With r2SCAN+rVV10, we obtain for a-Si<sub>0.66</sub>Ca<sub>0.34</sub>O<sub>x</sub>N<sub>y</sub> (N/(N+O) = 0.19) (remark: a learned potential made the glass) a density of 2.80 g/cm³.
With r2SCAN meta-GGA, we obtain for Hf<sub>7</sub>SiO<sub>16</sub> (space group P1, #1) a bulk over shear modulus of 2.37, a longitudinal sound speed of 5.34 km/s, a transverse sound speed of 2.77 km/s, a mean sound speed of 3.10 km/s, a Debye temperature of 413 K and a minimum lattice thermal conductivity of 1.2 W/(m K).